Computed values

1. MgZn₂Se₂Te (space group #156), neutral vacancy on the Zn sublattice (VZn) (site 2 of 4), 48-atom cell, from the pure elements: DFT-PBEsol (remark: doubtful) formation energy 2.55 eV
2. Nb₁₂InSb₃ (space group #47), neutral C at an interstitial site (Cᵢ), 32-atom cell, from the pure elements: DFT-PBEsol formation energy 1.64 eV
3. MgRh₂Ni (space group #119), neutral Mg-on-Ni antisite (MgNi), 32-atom cell, from the pure elements: DFT-HSE06 (remark: doubtful: it includes the strain energy of another functional's geometry) formation energy -0.42 eV
4. Cd₄Te₃Se (space group #25), neutral vacancy on the Cd sublattice (VCd), site 1a at 0 0 0, Cd-rich: r²SCAN+rVV10 formation energy 2.77 eV
5. Sc₂ZrN₃ (space group #164), neutral vacancy on the Sc sublattice (VSc), Sc-rich: DFT-r2SCAN formation energy 4.97 eV
6. Nb₄AlC₃ (space group #194), neutral vacancy on the C sublattice (VC), C-rich: DFT-r2SCAN formation energy 0.54 eV
7. TaFe₄In (space group #216), neutral Ta-on-Fe antisite (TaFe), 24-atom cell, from the pure elements: DFT-r2SCAN (remark: doubtful) formation energy 0.81 eV
8. Ti₂NbC₂N (space group #107), neutral vacancy on the Ti sublattice (VTi) (next to 2 C and 4 N), 30-atom cell, from the pure elements: BEEF-vdW (remark: doubtful: it includes the strain energy of another functional's geometry) formation energy 4.21 eV
9. AgAsO3 (space group R-3), neutral Ag-on-As antisite, 30-atom cell, from the pure elements: DFT-r2SCAN formation energy 5.89 eV
10. Ca₃MoO₆ (space group #148), neutral vacancy on the O sublattice (VO), O-rich: DFT-r2SCAN formation energy 5.18 eV
11. kesterite-type Ag₂ZnGeS₄, neutral vacancy on the S sublattice (VS), S-rich: DFT-r2SCAN formation energy 2.02 eV
12. In6AlPSb6 (space group P1), neutral Sb vacancy (site 6 of 6), 28-atom cell, from the pure elements: DFT (LDA) (remark: doubtful: it includes the strain energy of another functional's geometry) formation energy 2.67 eV
13. AuCu2GaS4 (space group I-42m), neutral S interstitial, 32-atom cell, from the pure elements: DFT-PBEsol formation energy 1.23 eV
14. NbW₂Mo₂S₁₀, neutral vacancy on the S sublattice (VS) (next to 2 Mo and 1 W) in a sheet, 30-atom cell, from the pure elements: DFT-r2SCAN (remark: doubtful: it includes the strain energy of another functional's geometry) formation energy 2.78 eV
15. Nb₄V₂Si₅ (space group #72), neutral vacancy on the Si sublattice (v_Si), site 8j at 0.08 0.57 0, Si-rich: DFT-r2SCAN formation energy 2.33 eV
16. SrPd (space group #63), neutral vacancy on the Pd sublattice (VPd), Pd-rich: DFT-r2SCAN formation energy 1.09 eV
17. ZnTiN₂ (space group #122), neutral Zn-on-Ti antisite (ZnTi), 40-atom cell, from the pure elements: DFT-r2SCAN formation energy 7.01 eV
18. Ca5As4P4 (space group C2/m), neutral Li interstitial, 26-atom cell, from the pure elements: LAK (remark: doubtful: it includes the strain energy of another functional's geometry) formation energy 0.74 eV
19. La₇Tl₃N₂ (space group #65), neutral vacancy on the N sublattice (VN), N-rich: DFT-r2SCAN formation energy 3.96 eV
20. Cs₂IrPdO₆ (space group #164), neutral H at an interstitial site (Hᵢ), 30-atom cell, from the pure elements: DFT-PBEsol (remark: not the ground state) formation energy -0.99 eV
21. BaOsTeO6 (space group P312), neutral Ne interstitial, 27-atom cell, from the pure elements: DFT-PBEsol formation energy 0.71 eV
22. Hf₃Co₂NiSi₃ (space group #156), neutral vacancy on the Hf sublattice (VHf) (next to 3 Co, 1 Ni and 6 Si), 36-atom cell, from the pure elements: DFT-r2SCAN (remark: doubtful) formation energy 2.50 eV
23. V₅Cr (space group #194), neutral vacancy on the vanadium sublattice (v_V) (12-fold site), 36-atom cell, V-rich: DFT-HSE06 (remark: doubtful: it includes the strain energy of another functional's geometry) formation energy 3.05 eV
24. La₄GePTe₂ (space group #10), neutral vacancy on the La sublattice (VLa) (next to 1 Ge, 2 P and 3 Te), 32-atom cell, from the pure elements: r²SCAN+SOC (remark: doubtful: it includes the strain energy of another functional's geometry) formation energy 3.95 eV
25. ZrPd9Sb2 (space group P4/mmm), neutral Pd vacancy (site 3 of 4), 24-atom cell, from the pure elements: LAK (remark: doubtful: it includes the strain energy of another functional's geometry) formation energy 0.53 eV
26. Ga₃Al₅N₇As (space group #8), neutral vacancy on the Al sublattice (VAl) (site 5 of 5), 32-atom cell, from the pure elements: PET-OMat-S (machine-learned potential) formation energy 6.64 eV
27. Ca2Ir3Al9 (space group Cmcm), neutral Al vacancy, site 8f at 0 0.33 0.04, Al-rich: DFT-r2SCAN formation energy 2.42 eV
28. Yb2Sn (space group P63/mmc), neutral Sn-on-Yb antisite (11-fold site), 36-atom cell, Sn-rich: DFT-r2SCAN formation energy 0.10 eV
29. La₈ScTi₃Ru₄O₂₄ (space group #2), neutral vacancy on the O sublattice (VO), O-rich: DFT-r2SCAN formation energy 4.80 eV
30. SrPt₄P₆ (space group #15), neutral vacancy on the Sr sublattice (VSr), Sr-rich: DFT-r2SCAN formation energy 3.83 eV
31. Ca₂PdH₄ (space group #139), neutral vacancy on the Ca sublattice (VCa), 35-atom cell, from the pure elements: DFT (LDA) (remark: doubtful: it includes the strain energy of another functional's geometry) formation energy 6.21 eV
32. Sr2TaNbO6 (space group P4/mmm), neutral Ta vacancy, 40-atom cell, from the pure elements: DFT-HSE06 (remark: doubtful: it includes the strain energy of another functional's geometry) formation energy 0.56 eV